With rev-vdW-DF2, we obtain for NbSnPtS6 [P3m1] a conventional cell volume of 182.7 Å³ and a number of atoms in the cell of 9. Calculations on triclinic C5H4N2O3Te2 [P-1] with HSE06+D3(BJ) yield a conventional cell volume (Z = 2) of 430.8 Å³. Calculations on monoclinic FeCuNa2O4 [P21/m] with r2SCAN yield a conventional cell volume of 164.5 Å³ and a number of atoms in the cell of 16. With r2SCAN+rVV10, we obtain for trigonal Pt4VSSe9 [P3m1] a conventional cell volume of 313.4 Å³, a number of formula units Z of 1 and a volume per atom of 20.89 Å³. With HISS, we obtain for NbTi2Mo3 [Amm2] a conventional cell volume of 191.8 Å³ and a number of formula units Z of 2. With SevenNet-l3i5 (machine-learned potential), we obtain for tetragonal ZrTiPb2O6 [P4/mmm] a conventional cell volume (10 atoms) of 137.0 Å³ and a volume per atom of 13.70 Å³. With PBEsol, we obtain for triclinic Ca8Si19O40F12 [P1] a conventional cell volume of 1097 Å³, a number of atoms in the cell of 79 and a volume per atom of 13.89 Å³. Calculations on Ge3N4 [P31c] with PBE yield a conventional cell volume of 357.7 Å³ and a number of formula units Z of 4. Calculations on orthorhombic SnGeTiSiO8 [Imm2] with SevenNet-l3i5 (machine-learned potential) yield a conventional cell volume (24 atoms) of 245.0 Å³. With r2SCAN+D3(BJ), we obtain for V2SeS3N6Cl4 [P1] a conventional cell volume of 293.7 Å³ and a number of atoms in the cell of 16. Calculations on CaO2 [Cmcm] with AM05 yield a conventional cell volume of 169.9 Å³ and a number of formula units Z of 4. Calculations on monoclinic Ti3Se4 [C2/m] with r2SCAN+rVV10 yield a conventional cell volume (Z = 2) of 277.6 Å³ and a volume per atom of 19.83 Å³.